Simulation summary

DFT-r2SCAN gives PdAu2Ga3 (P21/m) a volume of the unit cell (Z = 4) of 408.7 Å³ and a volume per atom of 17.03 Å³.
DFT-r2SCAN predicts that Mg2CdTe3 (I4/mmm, no. 139) has a unit cell volume (Z = 2) of 324.4 Å³.
DFT-HSE06 predicts that BaPt2Ge (P63/mmc) has a conventional cell volume (Z = 2) of 189.1 Å³.
PBE+D3(BJ) predicts that BiSb3Se6 (Cm) has a unit cell volume of 535.2 Å³, a number of atoms in the cell of 20 and a volume per atom of 26.76 Å³.